First-principles data

Formula & Symmetry & Theory & Volume-specific absorption cross-section σ_abs/V of a small sphere in H₂O (400–700 nm) [μm²/μm³] & Volume-specific absorption cross-section σ_abs/V of a small sphere in H₂O (700–1350 nm) [μm²/μm³] \\
\hline
monoclinic Al1 Y1 Zn11 & C2/m, monoclinic & r²SCAN & 7.3 & 3.2 \\
tetragonal Sn12 Sr3 Y1 & P4/mmm, tetragonal & r²SCAN & 11 & 2.0 \\
tetragonal Pt6 Rh2 Sn1 & P42/mnm, tetragonal & r²SCAN & 13 & 3.1 \\
monoclinic Mg3 Sr1 Zn2 & C2/m, monoclinic & r²SCAN & 18 & 3.7 \\